Computed values

Compound  Space group  Functional  Result
CaIrPdY  F4̄3m, no. 216  r²SCAN  electron occupation of the 4d subshell per yttrium atom 2.1; occupied Y 4d band center relative to the Fermi level -2.39 eV; electron occupation of the 5d subshell per iridium atom 8.4; occupied Ir 5d band center relative to the Fermi level -1.94 eV; electron occupation of the 4d subshell per palladium atom 9.5; occupied Pd 4d band center relative to the Fermi level -2.96 eV
GeNi₆Pt₂  C2/m, no. 12  r²SCAN  electron occupation of the 4p subshell per germanium atom 3.1; occupied Ge 4p band center relative to the Fermi level -5.13 eV
Pt₂S₆Te  P3̄1m, no. 162  r²SCAN+rVV10  electron occupation of the 5d subshell per platinum atom 8.3; occupied Pt 5d band center relative to the Fermi level -5.13 eV; electron occupation of the 5s subshell per tellurium atom 2.0; occupied Te 5s band center relative to the Fermi level -12.12 eV; electron occupation of the 5p subshell per tellurium atom 3.0; electron occupation of the 3p subshell per sulfur atom 4.4
C₂₀H₂₀AsF₆O₄S₁₂  P1̄, no. 2  r²SCAN+rVV10  electron occupation of the 4p subshell per arsenic atom 0.9; occupied As 4p band center relative to the Fermi level -8.99 eV; electron occupation of the 2p subshell per oxygen atom 4.2; occupied O 2p band center relative to the Fermi level -5.31 eV; electron occupation of the 3p subshell per sulfur atom 3.8; occupied S 3p band center relative to the Fermi level -4.57 eV
AuGa₂Gd₂Mg₃Y  Amm2, no. 38  r²SCAN  electron occupation of the 5d subshell per gadolinium atom 2.3; occupied Gd 5d band center relative to the Fermi level -1.64 eV; electron occupation of the 4f subshell per gadolinium atom 7.0; occupied Gd 4f band center relative to the Fermi level -5.35 eV; electron occupation of the 4d subshell per yttrium atom 2.2; occupied Y 4d band center relative to the Fermi level -1.61 eV
C₃In₃Nb₂Sc₄  C2/c, no. 15  r²SCAN  electron occupation of the 5p subshell per indium atom 2.3; occupied In 5p band center relative to the Fermi level -2.32 eV; electron occupation of the 2p subshell per carbon atom 3.3; occupied C 2p band center relative to the Fermi level -3.09 eV
Ca₄ISbTe₂  I4/mmm, no. 139  r²SCAN+rVV10  electron occupation of the 5s subshell per antimony atom 1.8; DOS-weighted average of E − E_VBM over occupied Sb 5s states -7.81 eV; electron occupation of the 5p subshell per antimony atom 5.0; DOS-weighted average of E − E_VBM over occupied Sb 5p states -0.69 eV; electron occupation of the 5s subshell per tellurium atom 1.8; DOS-weighted average of E − E_VBM over occupied Te 5s states -10.57 eV
InMgO₃Rb  Cmcm, no. 63  r²SCAN  electron occupation of the 4p subshell per rubidium atom 5.9; DOS-weighted average of E − E_VBM over occupied Rb 4p states -9.35 eV; electron occupation of the 5s subshell per indium atom 0.6; DOS-weighted average of E − E_VBM over occupied In 5s states -4.70 eV; electron occupation of the 5p subshell per indium atom 0.8; DOS-weighted average of E − E_VBM over occupied In 5p states -2.69 eV